Computed values

Calculations on Cs$_{2}$NaCoH$_{6}$ (P-3m1) with r²SCAN yield an energy above hull of 0.0 meV/atom, a cohesive energy of 2.42 eV/atom and a density of 3.27 g/cm³.